At the r2SCAN+rVV10 level, Sc4CBr4Cl in C2/m, monoclinic shows a DOS at EF of 0.41 per eV per atom.